Simulation summary

Compound; Symmetry; System; Functional; Remark; Result
SrVF6; R-3m; on the lattice of BaVF6; WC; -; net magnetic moment 0.12 μB per atom
Pt₂SnS₆; C2/m; temp. 600 K; r²SCAN+rVV10; -; "frequency below which heat is carried in 100 nm grains (50%) 84 cm-1; frequency below which heat is carried in 100 nm grains (90%) 138 cm-1"
Ba2SrCa; F-43m; Cd substituting for Ca, 1 in 8; DFT-HSE06; -; density of states within about 0.4 eV of the Fermi level 1.198 states/eV per atom
CoMoO3(SeO3)·H2O; P-1; -; r²SCAN+U; -; "elastic constant (C24) -4.6 GPa; elastic constant (C25) -5.9 GPa; elastic constant (C26) -14.0 GPa; elastic constant (C34) -11.6 GPa; elastic constant (C35) -11.4 GPa; elastic constant (C36) -17.6 GPa"
Ti2GaC0.75N0.25; P63/mmc; random alloy; DFT-r2SCAN; -; volume 13.4 Å³ per atom
Sr₂Mg₂P₃; C2/m; -; DFT-r2SCAN; -; mean electron effective mass 0.65 electron masses
PbFCl-type EuBrF; P4/nmm; -; DFT-r2SCAN; -; theoretical least direct gap 1.27 eV
TbPdSb; P6₃/mmc; -; DFT-r2SCAN; -; volume 22.9 Å³ per atom
Y2Rh3IrP4; P-4m2; -; DFT-r2SCAN; -; "electrons per atom (filled shells, Y 4d) 2.2; band centre from the Fermi level (filled shells, Y 4d) -3.12 eV; electrons per atom (filled shells, Rh 4d) 8.2; band centre from the Fermi level (filled shells, Rh 4d) -3.78 eV; electrons per atom (filled shells, Ir 5d) 7.8; band centre from the Fermi level (filled shells, Ir 5d) -3.70 eV"
Zr2Co2Au; P4/mbm; -; DFT-r2SCAN; -; mean interband ε2 from 800 to 2500 nm 33
InMnP; P4/nmm; -; PBEsol+DMFT; -; "largest lasting moment of a d shell in the paramagnet 0.667 μB; largest instantaneous moment of a d shell 1.977 μB; mass enhancement of the quasiparticles 1.689"
AgMg2AlS4; I-42m; (110) surface, ending in S over 2 Mg and, on the other side, ending in AgAlS2 over S; DFT-r2SCAN; -; "mean surface energy 0.64 J/m²; filled surface states above valence top 0.20 eV; mean tensile surface stress averaged over directions 0.2 N/m"
AgCdAlTe₃; C222₁; -; DFT-HSE06; -; "theoretical least direct gap 1.81 eV; theoretical band gap with spin-orbit coupling 1.57 eV; density 5.41 g/cm³; energy above competing phases 6 meV/atom"
RbC₂O₂; C2/m; -; DFT-HSE06; -; theoretical band gap 4.20 eV
CdAlSbS; R3m; Si on Al's site; the study of a defect (r²SCAN+rVV10, against HSE06's band edges); -; defect's formation energy in mid-gap, under the growth that favours it 0.72 eV
Ba₃Y₂MoO₉; P3̄m1; -; DFT-r2SCAN; has imaginary modes; "most imaginary phonon frequency -118 cm-1; highest phonon frequency 807 cm-1"
TaNb₃AsBi₃; Pmm2; uniaxial [010] strain of -2.4%; MACE-MPA-0 (machine-learned potential); -; lowest optical phonon at the zone centre (negative if imaginary) 26.32 cm⁻¹
C5H2Cl3N; P21/c; -; r²SCAN+rVV10 shifted to the HSE06 gap; -; "refractive index at long wavelengths 1.84; electronic permittivity 3.39; refractive index at 589 nm 1.89; birefringence at long wavelengths 0.514; birefringence at 589 nm 0.575; Abbe number 23"
In₃GaAl₃P₇; R3m; ε_biax = -1% in the (0001) plane; MACE-MPA-0 (machine-learned potential); -; volume 22.9 Å³ per atom
Sr₃Pt₄Ga₄; Immm; -; DFT-r2SCAN; -; "nearest neighbours (Pt–Ga) 2.48 Å; nearest neighbours (Sr–Pt) 3.26 Å"
MgV4O10; P-1; -; r²SCAN+U; -; bulk modulus 73 GPa
B-ditantalum pentoxide; -; point defect Tiᵢ; DFT-HSE06; further charges may be stable; "zero phonon line (hole capture at charge +3) 3.29 eV; relaxation energy (hole capture at charge +3) 1.24 eV; mean phonon energy (hole capture at charge +3) 74 meV; lower bound on the Huang Rhys factor (hole capture at charge +3) 16.9; classical barrier to nonradiative capture (hole capture at charge +3) 0.85 eV; emission peak if radiative (hole capture at charge +3) 2.05 eV"
CaWBO5; C2/c; -; r²SCAN+U; -; "Neel temperature 16 K; mean field temperature 50 K; Curie Weiss temperature 46 K; magnon bandwidth 55 meV; fastest magnon speed 2.5 km/s; slowest magnon speed 0.73 km/s"
AsSF; P2₁/m; point defect S_F; DFT-HSE06; -; "transition level above valence band (+1/0) 0.99 eV; transition level below conduction band (+1/0) 2.46 eV; transition level above valence band (0/-1) 1.07 eV; transition level below conduction band (0/-1) 2.38 eV"
yttrium oxytelluride (Y₂O₂Te); Fddd; -; DFT-r2SCAN; -; isochoric specific heat at 298 K 0.322 J/(g K)
Rb₂KVH₆; Fm3̄m; -; r²SCAN shifted to the HSE06 gap; -; "refractive index at long wavelengths 1.65; electronic permittivity 2.71; refractive index at 589 nm 1.67; Abbe number 30; onset of direct absorption at 1 per μm 3.18 eV; theoretical onset above band gap 0.02 eV"
Hg₂Tl₆SeS₂; C2/m; -; r²SCAN+rVV10; -; "energy above hull 59 meV/atom; cohesive energy 2.51 eV/atom; density 8.69 g/cm³; formation energy with spin-orbit coupling -0.223 eV/atom"
LaBiIn2Te4; P2/m; -; r²SCAN+rVV10; -; "vibrational free energy (50 K) 11 meV/atom; vibrational free energy (100 K) 1 meV/atom; vibrational free energy (200 K) -37 meV/atom; vibrational free energy (298 K) -86 meV/atom; vibrational free energy (600 K) -282 meV/atom; vibrational free energy (1000 K) -602 meV/atom"
Bi₂CuSbO₆; P2₁/c; point defect V_O, Wyckoff 4e, fractional coordinates (0.33, 0.72, 0.44), defect formation energy minimized over allowed chemical potentials; r²SCAN with HSE06 band edges; further charges may be stable; formation energy with Fermi level in mid gap 1.52 eV
R3̄ CaSnO₃(011̄2) on a Fm3̄m SrO(100) substrate; -; -; r²SCAN+rVV10 with HSE06 band edges; -; "valence offset (film less substrate) -1.03 eV; conduction offset (film less substrate) -1.00 eV"
La₃Hf₂N₆; I4/mmm; -; DFT-r2SCAN; -; "magnetisation 0.066 T; spin polarisation at Fermi level -87 %"
CoNiSi₂; P4mm; -; DFT-r2SCAN; -; "resistivity times mean free path, ρλ (in the basal plane) 13.50 10⁻¹⁶ Ω m²; resistivity times mean free path, ρλ (along c) 12.08 10⁻¹⁶ Ω m²"